Simulation summary

r2SCAN meta-GGA run on BaLa3Al2 (space group Pmc21, no. 26) finished: electrons per atom (filled shells, Al 3p) = 2.3, band centre from the Fermi level (filled shells, Al 3p) = -1.19 eV
r²SCAN+U run on LiNpClF4 (space group C2/m, no. 12) finished: formation energy = -3.4 eV per atom
BEEF-vdW run on LaPdSn (space group P-6m2, no. 187) finished: density of states within about 0.2 eV of the Fermi level = 0.470 states/eV per atom, mean Fermi velocity = 4.554 10⁵ m/s
HSE06+SOC run on Mo3Te2S4 (space group P3m1), electrons finished: Seebeck coefficient at 600 K (doping 1e+18 per cm³) = -2 μV/K, Seebeck coefficient at 600 K (doping 1e+19 per cm³) = -3 μV/K, Seebeck coefficient at 600 K (doping 1e+20 per cm³) = -5 μV/K, Seebeck coefficient at 600 K (doping 1e+21 per cm³) = -32 μV/K
r2SCAN meta-GGA run on Cu2Si (space group I41/amd, no. 141) finished: reflectance (450 nm) = 59 %, reflectance (550 nm) = 63 %, reflectance (633 nm) = 70 %, reflectance (650 nm) = 70 %
r²SCAN+rVV10 run on K2TeS3 (space group P21/c, no. 14) finished: mean phonon frequency (K) = 117 cm-1, mean phonon frequency (Te) = 124 cm-1, mean phonon frequency (S) = 199 cm-1
HSE06 hybrid DFT run on α-PrB3O6(010) slab, outermost layer 2 B, subsurface 2 O, from the bulk band edges (remark: 4f levels left out) finished: surface ionization energy = 8.3 eV
r2SCAN meta-GGA run on TaPd4Au4 (space group I4/mmm, no. 139) finished: reflectance (450 nm) = 58 %, reflectance (550 nm) = 61 %, reflectance (633 nm) = 63 %, reflectance (650 nm) = 62 %
r²SCAN+rVV10 run on YBiTe3 (space group R3m, no. 160) finished: mean Bader charge (Y) = 1.83 e, mean Bader charge (Bi) = 0.78 e, mean Bader charge (Te) = -0.87 e
r2SCAN meta-GGA run on Cd on AlGaSb2(110) finished: interface energy = 0.47 J/m²
r²SCAN+rVV10 with HSE06 band edges run on CdZn3Se4 (space group P-4m2), In on Cd's site, in the growth that favours it most finished: formation energy with Fermi level in mid gap = -0.08 eV
r2SCAN meta-GGA run on VP2O7 (space group P21/c) (remark: the magnetic order is undecided) finished: largest atomic moment = 0.79 μB, magnetisation = 0.08 T, lead of parallel spins over the best other order = -5 meV per magnetic atom
r²SCAN with HSE06 band edges run on Lu5GaS9 (space group P-1), S on Ga's site, in the growth that favours it most (remark: further charges may be stable) finished: formation energy with Fermi level in mid gap = 1.89 eV
r2SCAN meta-GGA run on Ti4VGe3 (space group I4/mcm, no. 140) finished: electrons per atom (filled shells, Ge 4p) = 3.2, band centre from the Fermi level (filled shells, Ge 4p) = -3.27 eV
DFT-LDA run on CsNiRhCl6 (space group P-31m, no. 162) finished: largest spin moment on one atom = 1.172 μB
r2SCAN meta-GGA run on Mg2CoRuP2 (space group Ibam, no. 72) finished: elastic constant (C11) = 252 GPa, elastic constant (C12) = 84.3 GPa, elastic constant (C13) = 63.5 GPa, elastic constant (C22) = 210 GPa, elastic constant (C23) = 76.4 GPa, elastic constant (C33) = 244 GPa